Computed values

BaLaRhSr2 (P4/mmm, tetragonal) was studied in DFT (r2SCAN), where its electrons per atom (filled shells, Rh 4d) equals 8.7 and its band centre from the Fermi level (filled shells, Rh 4d) equals -2.20 eV.
Within DFT (r2SCAN), Pd2ScSn2Ta (Pmn2_1, orthorhombic) is found to have an electrons per atom (filled shells, Sc 3d) of 1.8, a band centre from the valence band top (filled shells, Sc 3d) of -1.90 eV, an electrons per atom (filled shells, Ta 5d) of 3.8, a band centre from the valence band top (filled shells, Ta 5d) of -2.40 eV, an electrons per atom (filled shells, Pd 4d) of 9.2 and a band centre from the valence band top (filled shells, Pd 4d) of -4.17 eV.
ClHg2In (Cmcm, orthorhombic) was studied in r2SCAN+rVV10, where its electrons per atom (filled shells, Hg 5d) equals 10, its band centre from the Fermi level (filled shells, Hg 5d) equals -7.21 eV, its electrons per atom (filled shells, In 5s) equals 1.8, its band centre from the Fermi level (filled shells, In 5s) equals -3.88 eV, its electrons per atom (filled shells, In 5p) equals 1.2 and its electrons per atom (filled shells, Cl 3p) equals 5.4.
Within DFT (r2SCAN), Y3RuIr2In2Sn (Amm2) is found to have an electrons per atom (filled shells, Sn 5p) of 2.7 and a band centre from the Fermi level (filled shells, Sn 5p) of -3.20 eV.
Within DFT (r2SCAN), AuNb2Sn (P4/mmm, tetragonal) is found to have an electrons per atom (filled shells, Nb 4d) of 4.4, a band centre from the Fermi level (filled shells, Nb 4d) of -2.29 eV, an electrons per atom (filled shells, Au 5d) of 9.5, a band centre from the Fermi level (filled shells, Au 5d) of -5.57 eV, an electrons per atom (filled shells, Sn 5s) of 1.3 and a band centre from the Fermi level (filled shells, Sn 5s) of -8.78 eV.
Ca3Rh2Zn9 (Immm, orthorhombic) was studied in DFT (r2SCAN), where its electrons per atom (filled shells, Rh 4d) equals 8.9, its band centre from the Fermi level (filled shells, Rh 4d) equals -2.17 eV, its electrons per atom (filled shells, Zn 3d) equals 10 and its band centre from the Fermi level (filled shells, Zn 3d) equals -7.41 eV.
Within r2SCAN+U, O4PbPu (Pbcm, orthorhombic) is found to have an electrons per atom (filled shells, Pb 6s) of 1.8, a band centre from the valence band top (filled shells, Pb 6s) of -5.69 eV, an electrons per atom (filled shells, Pb 6p) of 0.8, a band centre from the valence band top (filled shells, Pb 6p) of -3.59 eV, an electrons per atom (filled shells, Pu 6d) of 1.6 and a band centre from the valence band top (filled shells, Pu 6d) of -3.97 eV.
Within DFT (r2SCAN), Cu2FePd2 (C2/m, monoclinic) is found to have an electrons per atom (filled shells, Fe 3d) of 6.5, a band centre from the Fermi level (filled shells, Fe 3d) of -3.72 eV, an electrons per atom (filled shells, Pd 4d) of 9.4, a band centre from the Fermi level (filled shells, Pd 4d) of -3.24 eV, an electrons per atom (filled shells, Cu 3d) of 9.8 and a band centre from the Fermi level (filled shells, Cu 3d) of -2.70 eV.
Within r2SCAN+rVV10, C5H5O2N3 (P2_1/m, monoclinic) is found to have an electrons per atom (filled shells, N 2p) of 3.3 and a band centre from the valence band top (filled shells, N 2p) of -5.21 eV.
Within DFT (r2SCAN), GaHfPd2 (Pmmn, orthorhombic) is found to have an electrons per atom (filled shells, Pd 4d) of 9.2, a band centre from the Fermi level (filled shells, Pd 4d) of -3.85 eV, an electrons per atom (filled shells, Hf 5d) of 2.9, a band centre from the Fermi level (filled shells, Hf 5d) of -3.10 eV, an electrons per atom (filled shells, Ga 4s) of 1.1 and a band centre from the Fermi level (filled shells, Ga 4s) of -7.15 eV.
Within DFT (r2SCAN), tetragonal F6InKRb2 is found to have an electrons per atom (filled shells, In 5p) of 0.5, a band centre from the valence band top (filled shells, In 5p) of -1.77 eV, an electrons per atom (filled shells, F 2p) of 5.7 and a band centre from the valence band top (filled shells, F 2p) of -0.69 eV.
Within DFT (r2SCAN), Cl5FeSc4 (P4_2/nnm, tetragonal) is found to have an electrons per atom (filled shells, Fe 3d) of 6.9, a band centre from the valence band top (filled shells, Fe 3d) of -1.28 eV, an electrons per atom (filled shells, Sc 3d) of 1.8, a band centre from the valence band top (filled shells, Sc 3d) of -2.05 eV, an electrons per atom (filled shells, Cl 3p) of 5.5 and a band centre from the valence band top (filled shells, Cl 3p) of -5.81 eV.
Within DFT (r2SCAN), Pt3In2As (Cmcm) is found to have an electrons per atom (filled shells, As 4s) of 1.7, a band centre from the Fermi level (filled shells, As 4s) of -11.89 eV, an electrons per atom (filled shells, As 4p) of 3.4 and a band centre from the Fermi level (filled shells, As 4p) of -4.73 eV.
ClHoO3Te (Pnma, orthorhombic) was studied in DFT (r2SCAN), where its electrons per atom (filled shells, Ho 5d) equals 1.2, its band centre from the valence band top (filled shells, Ho 5d) equals -2.51 eV, its electrons per atom (filled shells, Te 5s) equals 1.3, its band centre from the valence band top (filled shells, Te 5s) equals -7.52 eV, its electrons per atom (filled shells, Te 5p) equals 1.9 and its band centre from the valence band top (filled shells, Te 5p) equals -3.68 eV.
Within DFT (r2SCAN), LuIrSn (P-62m) is found to have an electrons per atom (filled shells, Sn 5s) of 1.3, a band centre from the Fermi level (filled shells, Sn 5s) of -8.08 eV, an electrons per atom (filled shells, Sn 5p) of 2.8 and a band centre from the Fermi level (filled shells, Sn 5p) of -3.36 eV.
alpha-B3BiO6 (C2, monoclinic) was studied in DFT (r2SCAN), where its electrons per atom (filled shells, Bi 6s) equals 1.8, its band centre from the valence band top (filled shells, Bi 6s) equals -7.80 eV, its electrons per atom (filled shells, Bi 6p) equals 1.3, its band centre from the valence band top (filled shells, Bi 6p) equals -3.57 eV, its electrons per atom (filled shells, B 2p) equals 1.1 and its band centre from the valence band top (filled shells, B 2p) equals -5.10 eV.
NaSH (P21/m) was studied in DFT (r2SCAN), where its electrons per atom (filled shells, H 1s) equals 0.5, its band centre from the valence band top (filled shells, H 1s) equals -4.46 eV, its electrons per atom (filled shells, S 3p) equals 5.0 and its band centre from the valence band top (filled shells, S 3p) equals -1.57 eV.
Bi2CmO4I (P4/mmm, tetragonal) was studied in DFT (r2SCAN), where its electrons per atom (filled shells, Cm 5f) equals 7.1, its band centre from the valence band top (filled shells, Cm 5f) equals -1.22 eV, its electrons per atom (filled shells, O 2p) equals 4.9, its band centre from the valence band top (filled shells, O 2p) equals -3.30 eV, its electrons per atom (filled shells, I 5p) equals 5.5 and its band centre from the valence band top (filled shells, I 5p) equals -2.05 eV.
Ac2MgHfO6 (P21/c) was studied in DFT (r2SCAN), where its electrons per atom (filled shells, O 2p) equals 4.9 and its band centre from the valence band top (filled shells, O 2p) equals -1.60 eV.
AgCr2CuO4 (P-6m2, hexagonal) was studied in r2SCAN+U, where its electrons per atom (filled shells, O 2p) equals 5.1 and its band centre from the valence band top (filled shells, O 2p) equals -4.69 eV.
Within DFT (r2SCAN), Sr3Zn3Al8 (Immm) is found to have an electrons per atom (filled shells, Zn 3d) of 10, a band centre from the Fermi level (filled shells, Zn 3d) of -7.63 eV, an electrons per atom (filled shells, Al 3p) of 2.6 and a band centre from the Fermi level (filled shells, Al 3p) of -2.81 eV.
As4S15Sr9 (R3m, rhombohedral) was studied in r2SCAN+rVV10, where its electrons per atom (filled shells, As 4s) equals 1.8, its band centre from the valence band top (filled shells, As 4s) equals -10.23 eV, its electrons per atom (filled shells, As 4p) equals 2.8, its electrons per atom (filled shells, S 3p) equals 5.1 and its band centre from the valence band top (filled shells, S 3p) equals -1.86 eV.
AgAs2O7Pd (C2, monoclinic) was studied in DFT (r2SCAN), where its electrons per atom (filled shells, Ag 4d) equals 9.8, its band centre from the valence band top (filled shells, Ag 4d) equals -1.47 eV, its electrons per atom (filled shells, Pd 4d) equals 8.2, its band centre from the valence band top (filled shells, Pd 4d) equals -3.14 eV, its electrons per atom (filled shells, As 4s) equals 0.6 and its band centre from the valence band top (filled shells, As 4s) equals -10.12 eV.
Within DFT (r2SCAN), ordered Hf0.5Zr0.5Pd2Zn (P4/mmm, tetragonal) is found to have an electrons per atom (filled shells, Hf 5d) of 3.0, a band centre from the Fermi level (filled shells, Hf 5d) of -3.00 eV, an electrons per atom (filled shells, Zr 4d) of 3.0, a band centre from the Fermi level (filled shells, Zr 4d) of -2.83 eV, an electrons per atom (filled shells, Pd 4d) of 9.3 and a band centre from the Fermi level (filled shells, Pd 4d) of -3.71 eV.
Within DFT (r2SCAN), BCd3O7P (Pna2_1, orthorhombic) is found to have an electrons per atom (filled shells, Cd 4d) of 9.9, a band centre from the valence band top (filled shells, Cd 4d) of -6.32 eV, an electrons per atom (filled shells, B 2p) of 1.0, a band centre from the valence band top (filled shells, B 2p) of -4.08 eV, an electrons per atom (filled shells, P 3p) of 1.1 and a band centre from the valence band top (filled shells, P 3p) of -5.16 eV.
Within r2SCAN+rVV10, Bi2Ge3Te6 (R3m, rhombohedral) is found to have an electrons per atom (filled shells, Te 5s) of 1.8, a band centre from the Fermi level (filled shells, Te 5s) of -11.79 eV, an electrons per atom (filled shells, Te 5p) of 4.2 and a band centre from the Fermi level (filled shells, Te 5p) of -3.37 eV.
Within r2SCAN+rVV10, As2BaSi (C2/c, monoclinic) is found to have an electrons per atom (filled shells, Ba 5p) of 6.0, a band centre from the valence band top (filled shells, Ba 5p) of -13.42 eV, an electrons per atom (filled shells, Si 3p) of 2.5, an electrons per atom (filled shells, As 4s) of 1.7, a band centre from the valence band top (filled shells, As 4s) of -10.18 eV and an electrons per atom (filled shells, As 4p) of 4.2.
Cu3O16W4Zn (P1, triclinic) was studied in r2SCAN+U, where its electrons per atom (filled shells, O 2p) equals 4.9 and its band centre from the valence band top (filled shells, O 2p) equals -2.95 eV.
Cs2O13P4Ti (P-1, triclinic) was studied in DFT (r2SCAN), where its electrons per atom (filled shells, O 2p) equals 5.0 and its band centre from the valence band top (filled shells, O 2p) equals -2.80 eV.
Within r2SCAN+rVV10, Cs2HSb (Pnma, orthorhombic) is found to have an electrons per atom (filled shells, H 1s) of 1.1 and a band centre from the valence band top (filled shells, H 1s) of -5.21 eV.
MgRbTe3Y (Cmcm, orthorhombic) was studied in r2SCAN+rVV10, where its electrons per atom (filled shells, Rb 4p) equals 6.0, its band centre from the valence band top (filled shells, Rb 4p) equals -10.96 eV, its electrons per atom (filled shells, Y 4d) equals 1.8, its electrons per atom (filled shells, Te 5s) equals 1.8, its band centre from the valence band top (filled shells, Te 5s) equals -10.09 eV and its electrons per atom (filled shells, Te 5p) equals 5.0.
CrB-type BMn was studied in DFT (r2SCAN), where its electrons per atom (filled shells, Mn 3d) equals 5.8, its band centre from the Fermi level (filled shells, Mn 3d) equals -2.57 eV, its electrons per atom (filled shells, B 2p) equals 2.7 and its band centre from the Fermi level (filled shells, B 2p) equals -5.18 eV.